Computed values

r2SCAN+rVV10 predicts that a tetragonal MoO2(100)/cubic CdSe(110) stack has a shortest nearest-neighbor distance across the interface of 2.19 Å and an interface dipole potential step ΔV of -0.19 eV.
r2SCAN+rVV10 predicts that a RuAl(100)/SrAu2O4(101) stack has a shortest nearest-neighbor distance across the interface of 1.72 Å and an interface dipole potential step ΔV of -1.17 eV.
r2SCAN+rVV10 predicts that a Cu(100)/SrHfO3(010) stack has a shortest nearest-neighbor distance across the interface of 2.02 Å and an interface dipole potential step ΔV of 1.43 eV.
r2SCAN+rVV10 gives a hexagonal NbN(10-10)/TlBiTe2(10-14) stack a shortest nearest-neighbor distance across the interface of 2.82 Å and an interface dipole potential step ΔV of 0.84 eV.
r2SCAN+rVV10 gives a CoPt(100)/SnO2(100) stack a shortest nearest-neighbor distance across the interface of 2.04 Å.
r2SCAN+rVV10 gives a ScAs(100)/YScO3(001) stack a shortest nearest-neighbor distance across the interface of 2.03 Å and an interface dipole potential step ΔV of 0.66 eV.
r2SCAN+rVV10 predicts that a NbSb2(001)/Bi2SiO5(100) stack has a shortest nearest-neighbor distance across the interface of 1.85 Å and an interface dipole potential step ΔV of -0.03 eV.
r2SCAN+rVV10 gives P63/mmc V2AlC(0001) on C2221 Y3TaO7(110) a shortest nearest-neighbor distance across the interface of 1.97 Å and an interface dipole potential step ΔV of 2.39 eV.